Simulation summary

* tetragonal Cd2HgMgS4 [I-42m], Li substituting for Hg, in the growth that favours it most: r2SCAN+rVV10 with HSE06 band edges (remark: further charges may be stable) formation energy in the +1 charge state with the Fermi level at the valence band maximum 1.30 eV, formation energy in the 0 charge state with the Fermi level at the valence band maximum 1.20 eV, formation energy in the -1 charge state with the Fermi level at the valence band maximum 1.50 eV